DFT results

Sn2Sr3O7 (space group #63) | r²SCAN shifted to the HSE06 gap | refractive index at long wavelengths 1.88 | electronic permittivity 3.53 | refractive index at 589 nm 1.91 | birefringence at long wavelengths 0.022 | birefringence at 589 nm 0.023 | Abbe number 38
LiNaTeCl6 (space group #163) | r²SCAN+rVV10 shifted to the HSE06 gap | refractive index at long wavelengths 2.05 | electronic permittivity 4.20 | refractive index at 589 nm 2.16 | birefringence at long wavelengths 0.032 | birefringence at 589 nm 0.037 | Abbe number 12